Simulation summary

## C$_{12}$H$_{12}$S$_4$ (space group P2$_1$/c), under 1 GPa pressure
r²SCAN+D3(BJ) results
maximum first-shell bond length around sulfur: 1.764 Å
relative volume variation: -5.727 %